{"compound": "La2Cu4SnGe3", "space_group": "P-4m2", "method": "r²SCAN", "shear modulus [GPa]": 44.8, "Young's modulus [GPa]": 116, "Poisson ratio": 0.30, "density [g/cm³]": 7.63, "hydrostatic bulk modulus [GPa]": 96.3, "universal anisotropy index": 0.15}